DFT results

UCuAs2 (space group P4/nmm); r2SCAN+rVV10; DFT (r2SCAN+rVV10) work of adhesion to the magnesium (0001) surface 2.00 J/m^2; adhesion-to-cohesion ratio for contact with magnesium (0001) at the r²SCAN-rVV10 level 1.409
rhombohedral BiAlO3 (space group R3c), holes; HSE06 + spin-orbit coupling; thermoelectric power (TEP) at 900 K with doping of 1e+18 per cubic centimetre 845 μV K⁻¹; thermoelectric power (TEP) at 900 K with doping of 1e+19 per cubic centimetre 647 μV K⁻¹; thermoelectric power (TEP) at 900 K with doping of 1e+20 per cubic centimetre 448 μV K⁻¹; thermoelectric power (TEP) at 900 K with doping of 1e+21 per cubic centimetre 253 μV K⁻¹
La3SnTe2 (space group C2/c); r2SCAN+rVV10; ρ × λ (worst axis) 33.9 ×10⁻¹⁶ Ω m²
Ca3Cr2O8 (calcium chromate(V)) (space group C2); r2SCAN+U and HSE06; stiffness coefficient c11 138 GPa; stiffness coefficient c12 71.7 GPa; stiffness coefficient c13 67.1 GPa; stiffness coefficient c22 144 GPa; stiffness coefficient c23 79.9 GPa; stiffness coefficient c33 215 GPa